Computed values

| Formula | Symmetry | Case | Functional | Drude plasma energy ħω_p [eV] |
|---|---|---|---|---|
| Te2Zr3 | I4/mmm | - | r2SCAN, from the optical spectrum | 2.96 |
| O8Sn3Ta | Immm | wavelength: 633, thickness: 10 | r2SCAN, from the optical spectrum | 1.00 |
| Li2N4Ti3 | R-3m | - | r2SCAN, from the optical spectrum | 3.42 |
| AlNi8Si2 | Immm | - | r2SCAN, from the optical spectrum | 3.68 |
| BaI12Rb12Sn5 | P3m1 | wavelength: 555, thickness: 200 | r2SCAN, from the optical spectrum | 2.07 |
| Sb3Sc4Se | Cmmm | - | r2SCAN, from the optical spectrum | 3.46 |
| Mo9NiSi6 | Cm | - | r2SCAN+rVV10, from the optical spectrum | 2.12 |
| HfSiV | P4/nmm | - | r2SCAN, from the optical spectrum | 3.86 |
| CuMg2NiSbSn | R3m | - | r2SCAN+rVV10, from the optical spectrum | 6.14 |
| N9S5Y14 | R-3m | - | r2SCAN, from the optical spectrum | 3.87 |